Simulation summary

HSE06 + spin-orbit coupling run on CuCdAlS3 (No. 8), negative charge carriers (e⁻) finished: Seebeck coefficient S at T = 300 K and doping concentration 1e+18 cm⁻³ = -302 μV/K, Seebeck coefficient S at T = 300 K and doping concentration 1e+19 cm⁻³ = -128 μV/K, Seebeck coefficient S at T = 300 K and doping concentration 1e+20 cm⁻³ = -34 μV/K
HSE06 + spin-orbit coupling run on Mg3Hf2ZrN6 (No. 12), negative charge carriers (e⁻) finished: Seebeck coefficient S at T = 300 K and doping concentration 1e+18 cm⁻³ = -486 μV/K, Seebeck coefficient S at T = 300 K and doping concentration 1e+19 cm⁻³ = -290 μV/K, Seebeck coefficient S at T = 300 K and doping concentration 1e+20 cm⁻³ = -118 μV/K, Seebeck coefficient S at T = 300 K and doping concentration 1e+21 cm⁻³ = -30 μV/K
HSE06 + spin-orbit coupling run on Sr2SnS3 (No. 71), p-type transport finished: Seebeck coefficient S at T = 300 K and doping concentration 1e+18 cm⁻³ = 627 μV/K, Seebeck coefficient S at T = 300 K and doping concentration 1e+19 cm⁻³ = 429 μV/K, Seebeck coefficient S at T = 300 K and doping concentration 1e+20 cm⁻³ = 232 μV/K, Seebeck coefficient S at T = 300 K and doping concentration 1e+21 cm⁻³ = 57 μV/K
HSE06 + spin-orbit coupling run on SrGa2As2 (P2/m), holes finished: Seebeck coefficient S at T = 300 K and doping concentration 1e+18 cm⁻³ = 406 μV/K, Seebeck coefficient S at T = 300 K and doping concentration 1e+19 cm⁻³ = 218 μV/K, Seebeck coefficient S at T = 300 K and doping concentration 1e+20 cm⁻³ = 73 μV/K
r2SCAN + spin-orbit coupling run on Sr2ZnPN (No. 11), p-type transport finished: Seebeck coefficient S at T = 300 K and doping concentration 1e+18 cm⁻³ = 470 μV/K, Seebeck coefficient S at T = 300 K and doping concentration 1e+19 cm⁻³ = 277 μV/K, Seebeck coefficient S at T = 300 K and doping concentration 1e+20 cm⁻³ = 116 μV/K, Seebeck coefficient S at T = 300 K and doping concentration 1e+21 cm⁻³ = 15 μV/K
HSE06 + spin-orbit coupling run on CuCd2GaSe4 (I-42m), electrons finished: Seebeck coefficient S at T = 300 K and doping concentration 1e+18 cm⁻³ = -220 μV/K, Seebeck coefficient S at T = 300 K and doping concentration 1e+19 cm⁻³ = -75 μV/K
HSE06 + spin-orbit coupling run on cubic caesium lead fluoride, p-type transport finished: Seebeck coefficient S at T = 300 K and doping concentration 1e+18 cm⁻³ = 353 μV/K, Seebeck coefficient S at T = 300 K and doping concentration 1e+19 cm⁻³ = 168 μV/K, Seebeck coefficient S at T = 300 K and doping concentration 1e+20 cm⁻³ = 49 μV/K
r2SCAN + spin-orbit coupling run on Sn2IF3 (No. 63), p-type transport finished: Seebeck coefficient S at T = 300 K and doping concentration 1e+18 cm⁻³ = 466 μV/K, Seebeck coefficient S at T = 300 K and doping concentration 1e+19 cm⁻³ = 272 μV/K, Seebeck coefficient S at T = 300 K and doping concentration 1e+20 cm⁻³ = 112 μV/K, Seebeck coefficient S at T = 300 K and doping concentration 1e+21 cm⁻³ = 81 μV/K
r2SCAN + spin-orbit coupling run on Ge3As2P (No. 12), p-type transport (remark: The undoped crystal's own electrons and holes change the coefficient by 10 μV/K or more up to 10¹⁸ per cm³ at 600 K and up to 10¹⁹ at 900 K, and the second set's often at heavier doping and lower temperature too. Those values hang on the gap, and on giving electrons and holes the same relaxation time. r2SCAN usually makes a gap too narrow. HSE06 gives these bands a gap of 0.98 eV) finished: Seebeck coefficient S at T = 300 K and doping concentration 1e+18 cm⁻³ = 456 μV/K, Seebeck coefficient S at T = 300 K and doping concentration 1e+19 cm⁻³ = 263 μV/K, Seebeck coefficient S at T = 300 K and doping concentration 1e+20 cm⁻³ = 101 μV/K, Seebeck coefficient S at T = 300 K and doping concentration 1e+21 cm⁻³ = 15 μV/K
HSE06 + spin-orbit coupling run on m-lanthanum orthovanadate, p-type transport finished: Seebeck coefficient S at T = 300 K and doping concentration 1e+18 cm⁻³ = 658 μV/K, Seebeck coefficient S at T = 300 K and doping concentration 1e+19 cm⁻³ = 461 μV/K, Seebeck coefficient S at T = 300 K and doping concentration 1e+20 cm⁻³ = 269 μV/K, Seebeck coefficient S at T = 300 K and doping concentration 1e+21 cm⁻³ = 112 μV/K
r2SCAN + spin-orbit coupling run on antifluorite dimagnesium germanide, p-type transport (remark: The undoped crystal's own electrons and holes change the coefficient by 10 μV/K or more up to 10¹⁹ per cm³ at 600 K and up to 10²⁰ at 900 K, and the second set's often at heavier doping and lower temperature too. Those values, of which some even have their sign reversed, hang on the gap, and on giving electrons and holes the same relaxation time. r2SCAN usually makes a gap too narrow. HSE06 gives these bands a gap of 0.44 eV) finished: Seebeck coefficient S at T = 300 K and doping concentration 1e+18 cm⁻³ = 502 μV/K, Seebeck coefficient S at T = 300 K and doping concentration 1e+19 cm⁻³ = 310 μV/K, Seebeck coefficient S at T = 300 K and doping concentration 1e+20 cm⁻³ = 149 μV/K, Seebeck coefficient S at T = 300 K and doping concentration 1e+21 cm⁻³ = 46 μV/K
HSE06 + spin-orbit coupling run on scheelite-type hafnium(IV) silicate, negative charge carriers (e⁻) finished: Seebeck coefficient S at T = 300 K and doping concentration 1e+18 cm⁻³ = -783 μV/K, Seebeck coefficient S at T = 300 K and doping concentration 1e+19 cm⁻³ = -584 μV/K, Seebeck coefficient S at T = 300 K and doping concentration 1e+20 cm⁻³ = -386 μV/K, Seebeck coefficient S at T = 300 K and doping concentration 1e+21 cm⁻³ = -186 μV/K
r2SCAN + spin-orbit coupling run on β-bismuth tetratitanate, p-type transport finished: Seebeck coefficient S at T = 300 K and doping concentration 1e+18 cm⁻³ = 648 μV/K, Seebeck coefficient S at T = 300 K and doping concentration 1e+19 cm⁻³ = 450 μV/K, Seebeck coefficient S at T = 300 K and doping concentration 1e+20 cm⁻³ = 252 μV/K, Seebeck coefficient S at T = 300 K and doping concentration 1e+21 cm⁻³ = 65 μV/K
r2SCAN + spin-orbit coupling run on hexagonal barium metatitanate (No. 194), negative charge carriers (e⁻) finished: Seebeck coefficient S at T = 300 K and doping concentration 1e+18 cm⁻³ = -454 μV/K, Seebeck coefficient S at T = 300 K and doping concentration 1e+19 cm⁻³ = -260 μV/K, Seebeck coefficient S at T = 300 K and doping concentration 1e+20 cm⁻³ = -99 μV/K, Seebeck coefficient S at T = 300 K and doping concentration 1e+21 cm⁻³ = -74 μV/K
HSE06 + spin-orbit coupling run on 6H-perovskite Ba3CaSb2O9, negative charge carriers (e⁻) finished: Seebeck coefficient S at T = 300 K and doping concentration 1e+18 cm⁻³ = -384 μV/K, Seebeck coefficient S at T = 300 K and doping concentration 1e+19 cm⁻³ = -195 μV/K, Seebeck coefficient S at T = 300 K and doping concentration 1e+20 cm⁻³ = -62 μV/K
HSE06 + spin-orbit coupling run on HfTiS6 (No. 6), negative charge carriers (e⁻) finished: Seebeck coefficient S at T = 300 K and doping concentration 1e+18 cm⁻³ = -538 μV/K, Seebeck coefficient S at T = 300 K and doping concentration 1e+19 cm⁻³ = -341 μV/K, Seebeck coefficient S at T = 300 K and doping concentration 1e+20 cm⁻³ = -156 μV/K, Seebeck coefficient S at T = 300 K and doping concentration 1e+21 cm⁻³ = -35 μV/K
HSE06 + spin-orbit coupling run on HgCdS2 (No. 156), negative charge carriers (e⁻) finished: Seebeck coefficient S at T = 300 K and doping concentration 1e+18 cm⁻³ = -221 μV/K, Seebeck coefficient S at T = 300 K and doping concentration 1e+19 cm⁻³ = -76 μV/K, Seebeck coefficient S at T = 300 K and doping concentration 1e+20 cm⁻³ = -22 μV/K
r2SCAN + spin-orbit coupling run on ZnSiAsP (No. 9), p-type transport finished: Seebeck coefficient S at T = 300 K and doping concentration 1e+18 cm⁻³ = 398 μV/K, Seebeck coefficient S at T = 300 K and doping concentration 1e+19 cm⁻³ = 222 μV/K, Seebeck coefficient S at T = 300 K and doping concentration 1e+20 cm⁻³ = 115 μV/K, Seebeck coefficient S at T = 300 K and doping concentration 1e+21 cm⁻³ = 50 μV/K
r2SCAN + spin-orbit coupling run on CsAlSiO4 (Pna21), holes finished: Seebeck coefficient S at T = 300 K and doping concentration 1e+18 cm⁻³ = 736 μV/K, Seebeck coefficient S at T = 300 K and doping concentration 1e+19 cm⁻³ = 538 μV/K, Seebeck coefficient S at T = 300 K and doping concentration 1e+20 cm⁻³ = 343 μV/K, Seebeck coefficient S at T = 300 K and doping concentration 1e+21 cm⁻³ = 162 μV/K
r2SCAN + spin-orbit coupling run on Cu3NbSeS3 (No. 160), negative charge carriers (e⁻) finished: Seebeck coefficient S at T = 300 K and doping concentration 1e+18 cm⁻³ = -619 μV/K, Seebeck coefficient S at T = 300 K and doping concentration 1e+19 cm⁻³ = -421 μV/K, Seebeck coefficient S at T = 300 K and doping concentration 1e+20 cm⁻³ = -229 μV/K, Seebeck coefficient S at T = 300 K and doping concentration 1e+21 cm⁻³ = -78 μV/K
HSE06 + spin-orbit coupling run on K4ZnP2 (No. 166), p-type transport finished: Seebeck coefficient S at T = 300 K and doping concentration 1e+18 cm⁻³ = 759 μV/K, Seebeck coefficient S at T = 300 K and doping concentration 1e+19 cm⁻³ = 561 μV/K, Seebeck coefficient S at T = 300 K and doping concentration 1e+20 cm⁻³ = 363 μV/K, Seebeck coefficient S at T = 300 K and doping concentration 1e+21 cm⁻³ = 166 μV/K
r2SCAN + spin-orbit coupling run on Ba(OCN)I (No. 62), negative charge carriers (e⁻) finished: Seebeck coefficient S at T = 300 K and doping concentration 1e+18 cm⁻³ = -477 μV/K, Seebeck coefficient S at T = 300 K and doping concentration 1e+19 cm⁻³ = -282 μV/K, Seebeck coefficient S at T = 300 K and doping concentration 1e+20 cm⁻³ = -115 μV/K, Seebeck coefficient S at T = 300 K and doping concentration 1e+21 cm⁻³ = -56 μV/K
r2SCAN + spin-orbit coupling run on Ba2Sn3O8 (No. 12), p-type transport finished: Seebeck coefficient S at T = 300 K and doping concentration 1e+18 cm⁻³ = 662 μV/K, Seebeck coefficient S at T = 300 K and doping concentration 1e+19 cm⁻³ = 464 μV/K, Seebeck coefficient S at T = 300 K and doping concentration 1e+20 cm⁻³ = 267 μV/K, Seebeck coefficient S at T = 300 K and doping concentration 1e+21 cm⁻³ = 84 μV/K
HSE06 + spin-orbit coupling run on Pt2S3 (R-3m), electrons finished: Seebeck coefficient S at T = 300 K and doping concentration 1e+18 cm⁻³ = 5 μV/K, Seebeck coefficient S at T = 300 K and doping concentration 1e+19 cm⁻³ = 5 μV/K, Seebeck coefficient S at T = 300 K and doping concentration 1e+20 cm⁻³ = 5 μV/K, Seebeck coefficient S at T = 300 K and doping concentration 1e+21 cm⁻³ = 6 μV/K